Within DFT-r2SCAN, Nb3Co [No. 223] is found to have a lowest optical phonon at the zone centre (negative if imaginary) of 121.3 cm⁻¹, a mean linear thermal expansion coefficient at 300 K of 6.012 10⁻⁶/K, a mean Grüneisen parameter at 300 K of 1.474, a heat capacity at constant pressure at 300 K of 97.32 J/(mol K) and an entropy at 298.15 K of 130.12 J/(mol K).